Calculated properties

Cd3S2Se (space group Cc) was studied in Stillinger-Weber (force field), where its unit cell volume equals 618.1 Å³ and its number of atoms in the cell equals 24.

brucite-type H2NiO2 was studied in rev-vdW-DF2, where its conventional cell volume equals 38.02 Å³ and its number of formula units Z equals 1.

Ru4ScBa6CsO18 (space group P3m1) was studied in r2SCAN+rVV10, where its conventional cell volume equals 457.5 Å³ and its number of atoms in the cell equals 30.

Within MACE-MPA-0 (machine-learned potential), GaLaN2 (space group P3121) is found to have a unit cell volume (12 atoms) of 185.4 Å³ and a volume per atom of 15.45 Å³.

Within r2SCAN+rVV10, ZnTeO4 (space group P21/c) is found to have a conventional cell volume of 133.9 Å³, a number of atoms in the cell of 12 and a volume per atom of 11.16 Å³.

Within PBEsol, ZnK2MgH4F2 (space group I4/mmm) is found to have a conventional cell volume of 248.1 Å³ and a number of atoms in the cell of 20.

Ga3RuLa (space group I4mm) was studied in PBEsol, where its unit cell volume equals 194.0 Å³, its number of formula units Z equals 2 and its volume per atom equals 19.40 Å³.

Mn2Ba2P2O (space group R-3m) was studied in r²SCAN, where its unit cell volume (hexagonal axes) equals 468.9 Å³ and its number of formula units Z equals 3.